* orthorhombic titanium aluminum germanide Ti12Al3Ge (space group Pmmm): r2SCAN meta-GGA Fermi-level DOS projected onto Ti 3d orbitals (per eV per Ti atom) 1.11, Fermi-level DOS projected onto Al 3p orbitals (per eV per Al atom) 0.28, Fermi-level DOS projected onto Ge 4s orbitals (per eV per Ge atom) 0.017, Fermi-level DOS projected onto Ge 4p orbitals (per eV per Ge atom) 0.16
* orthorhombic Hf2N2Se (space group Immm): r2SCAN meta-GGA (remark: doubtful) CBM effective mass 0.45 m₀
* Ti0.25Ta0.75Fe2 (space group P63/mmc), random alloy: r2SCAN meta-GGA average first-neighbour Ti–Ti interatomic distance 2.93 Å, mean separation between nearest-neighbor titanium and tantalum atoms 2.97 Å, mean separation between nearest-neighbor titanium and iron atoms 2.84 Å, average first-neighbour Ta–Ta interatomic distance 2.97 Å, mean separation between nearest-neighbor tantalum and iron atoms 2.84 Å
* monoclinic radium hafnium selenide RaHfSe3 (space group C2/m): r2SCAN+rVV10 calculated E_gap 0.22 eV
* tetragonal C16H4AgCl4N8 (space group I41/a): r2SCAN+rVV10 silver electric field gradient (V_zz) 5.27 ×10²¹ V/m², η_Q(Ag) 0.00, hydrogen electric field gradient (V_zz) 2.70 ×10²¹ V/m², η_Q(H) 0.09, absolute value of the nuclear quadrupole coupling constant of hydrogen 0.187 MHz, highest-frequency H NQR line 0.144 MHz
* orthorhombic cesium potassium bromide CsK2Br3 (space group Immm): HSE06 hybrid DFT CBM effective mass 0.39 m₀
* As2Se3(010) covered by BiSe2(100): r2SCAN+rVV10 interfacial work of separation 0.397 J m⁻², shortest interfacial contact distance 3.06 Å, interfacial dipole energy -0.245 eV
* rhombohedral Ni2Cu2Al3 intermetallic (space group R3m), Pd_Ni center (site 2 of 2), 25% Pd-doped: OFR2 DOS near E_F (about ±0.4 eV) 0.497 states/eV per atom